Simulation summary

With r2SCAN+rVV10 shifted to the HSE06 gap, we obtain for CaCuSbTe3 [#11] a theoretical onset above band gap of 0.42 eV, an onset of direct absorption at 10 per μm of 1.79 eV, a direct absorption at 589 nm of 18 per μm and an efficiency of an ideal solar cell 0.5 μm thick by direct absorption of 22.4 %. With r2SCAN shifted to the HSE06 gap, we obtain for GdY2N3 [P-3m1] a theoretical onset above band gap of 0.47 eV, an onset of direct absorption at 10 per μm of 1.67 eV, a direct absorption at 589 nm of 19 per μm and an efficiency of an ideal solar cell 0.5 μm thick by direct absorption of 15.6 %. With r2SCAN+rVV10 shifted to the HSE06 gap, we obtain for C13H8Br2ClNO [P-1] a theoretical onset above band gap of 0.06 eV, an onset of direct absorption at 10 per μm of 2.97 eV, a direct absorption at 589 nm of 0.00 per μm and an efficiency of an ideal solar cell 0.5 μm thick by direct absorption of 4.9 %. With r2SCAN+U shifted to the HSE06 gap, we obtain for PbMn3(PO4)3 [#74] a theoretical onset above band gap of 0.01 eV, an onset of direct absorption at 10 per μm of 2.02 eV and an efficiency of an ideal solar cell 0.5 μm thick by direct absorption of 28.7 %. Calculations on Mg2ZnAs2 [#72] with r2SCAN shifted to the HSE06 gap yield a theoretical onset above band gap of 0.45 eV, an onset of direct absorption at 10 per μm of 2.25 eV, a direct absorption at 589 nm of 9.5 per μm and an efficiency of an ideal solar cell 0.5 μm thick by direct absorption of 3.8 %. With r2SCAN+U shifted to the HSE06 gap, we obtain for Sr2Cr2O7 [#2] a theoretical onset above band gap of 0.07 eV, an onset of direct absorption at 10 per μm of 2.48 eV, a direct absorption at 589 nm of 0.00 per μm and an efficiency of an ideal solar cell 0.5 μm thick by direct absorption of 14.0 %. With r2SCAN+rVV10 shifted to the HSE06 gap, we obtain for Ba2Sr2P2O [#139] a theoretical onset above band gap of 0.02 eV, an onset of direct absorption at 10 per μm of 2.84 eV, a direct absorption at 589 nm of 5.1 per μm and an efficiency of an ideal solar cell 0.5 μm thick by direct absorption of 31.6 %. With r2SCAN shifted to the HSE06 gap, we obtain for NaTi2N3 [Cmcm] a theoretical onset above band gap of 0.00 eV, a direct absorption at 589 nm of 8.7 per μm and an efficiency of an ideal solar cell 0.5 μm thick by direct absorption of 26.2 %.